First-principles data

diffusion Monte Carlo on cohesion (with LDA's fixed nodes, against r2SCAN) gives double perovskite Ca₂ScSbO₆ a ΔE_coh (DMC − DFT) of 0.02 eV/atom.
diffusion Monte Carlo on cohesion (with LDA's fixed nodes, against r2SCAN) gives SrCa₄(PO₄)₃F (P2₁/m, No. 11) a ΔE_coh (DMC − DFT) of -0.06 eV/atom.